First-principles data

Crystal  Space group  Functional  Result
rhombohedral ordered Ba0.75Ca0.25Pd2  No. 160  r2SCAN  maximum ρλ over the transport axes 46.9 ×10⁻¹⁶ Ω m²
Y6SiP2Se3  C2/m  r2SCAN  maximum ρλ over the transport axes 27.1 ×10⁻¹⁶ Ω m²
hexagonal Sc2Ru12P7  No. 174  r2SCAN  maximum ρλ over the transport axes 52.8 ×10⁻¹⁶ Ω m²
orthorhombic V4CrAl3  No. 47  r2SCAN  maximum ρλ over the transport axes 58.9 ×10⁻¹⁶ Ω m²
Pt2CuAu6  C2/m  r2SCAN  maximum ρλ over the transport axes 12.3 ×10⁻¹⁶ Ω m²
hexagonal Ni3Cu  No. 194  r2SCAN  maximum ρλ over the transport axes 10.3 ×10⁻¹⁶ Ω m²; spin polarization of the current 58 %
tetragonal Mg2Ni  No. 139  r2SCAN  maximum ρλ over the transport axes 12.6 ×10⁻¹⁶ Ω m²; spin polarization of the current 52 %
tetragonal Ti3Cu4Si6  No. 139  r2SCAN  maximum ρλ over the transport axes 45.4 ×10⁻¹⁶ Ω m²
hexagonal Tc3Ir  No. 194  r2SCAN  maximum ρλ over the transport axes 8.43 ×10⁻¹⁶ Ω m²
tetragonal Ti8Co3Al4  No. 115  r2SCAN  maximum ρλ over the transport axes 72.9 ×10⁻¹⁶ Ω m²; spin polarization of the current 1 %
Sc10C3Bi4  I4/mmm  r2SCAN  maximum ρλ over the transport axes 52.2 ×10⁻¹⁶ Ω m²
SrLaNi2Sn4  Amm2  r2SCAN  maximum ρλ over the transport axes 31.7 ×10⁻¹⁶ Ω m²
hexagonal LaIr6Ge4  No. 187  r2SCAN  maximum ρλ over the transport axes 34.9 ×10⁻¹⁶ Ω m²
Sr2Pt4Al5  Fmmm  r2SCAN  maximum ρλ over the transport axes 32.0 ×10⁻¹⁶ Ω m²
monoclinic Ta2V4Zn3N3  No. 15  r2SCAN  maximum ρλ over the transport axes 41.2 ×10⁻¹⁶ Ω m²
orthorhombic Mg4CoSn  No. 71  r2SCAN  maximum ρλ over the transport axes 49.4 ×10⁻¹⁶ Ω m²; spin polarization of the current 82 %
rhombohedral PdPtAu2  No. 160  r2SCAN  maximum ρλ over the transport axes 15.9 ×10⁻¹⁶ Ω m²
monoclinic Ca3Ga4Ge6  No. 12  r2SCAN  maximum ρλ over the transport axes 469 ×10⁻¹⁶ Ω m²
monoclinic Zr8Co2Pd  No. 12  r2SCAN  maximum ρλ over the transport axes 26.9 ×10⁻¹⁶ Ω m²
orthorhombic SrCu3Zn  No. 74  r2SCAN  maximum ρλ over the transport axes 19.8 ×10⁻¹⁶ Ω m²
rhombohedral RhPt2Al4  No. 166  r2SCAN  maximum ρλ over the transport axes 42.6 ×10⁻¹⁶ Ω m²
Mg3Ir4Al7  C2/m  r2SCAN  maximum ρλ over the transport axes 50.8 ×10⁻¹⁶ Ω m²
orthorhombic Sc2Ni2Ge  No. 71  r2SCAN  maximum ρλ over the transport axes 29.4 ×10⁻¹⁶ Ω m²
WNi2Rh3  Cmmm  r2SCAN  maximum ρλ over the transport axes 11.7 ×10⁻¹⁶ Ω m²; spin polarization of the current 3 %
tetragonal Co3Ni4  No. 139  r2SCAN  maximum ρλ over the transport axes 8.92 ×10⁻¹⁶ Ω m²; spin polarization of the current 49 %
Sr3Zn3Al8  Immm  r2SCAN  maximum ρλ over the transport axes 24.8 ×10⁻¹⁶ Ω m²
orthorhombic ZrCo6Zn5  No. 65  r2SCAN  maximum ρλ over the transport axes 25.9 ×10⁻¹⁶ Ω m²
Hf2CoAs2  P63/mmc  r2SCAN  maximum ρλ over the transport axes 39.2 ×10⁻¹⁶ Ω m²; spin polarization of the current -5 %
Mg4Ag5  P63/mcm  r2SCAN  maximum ρλ over the transport axes 14.0 ×10⁻¹⁶ Ω m²
CaYSc  C2/m  r2SCAN  maximum ρλ over the transport axes 91.9 ×10⁻¹⁶ Ω m²
orthorhombic CoPt3  No. 47  r2SCAN  maximum ρλ over the transport axes 10.7 ×10⁻¹⁶ Ω m²; spin polarization of the current 13 %
monoclinic La3Pt4Ga2  No. 12  r2SCAN  maximum ρλ over the transport axes 29.6 ×10⁻¹⁶ Ω m²